Calculated properties

Li2BiS3 (space group P-1, triclinic) by r2SCAN -> r2SCAN gap without the coupling 1.61 eV
KNbO2F2 (space group P21/m, monoclinic) by r2SCAN -> r2SCAN gap without the coupling 3.25 eV
C22H24Cl2N2O4 (space group P-1, triclinic) by r2SCAN -> r2SCAN gap without the coupling 1.84 eV
C7H20Cl3CoN4O5 (space group Pc, monoclinic) by r2SCAN -> r2SCAN gap without the coupling 2.45 eV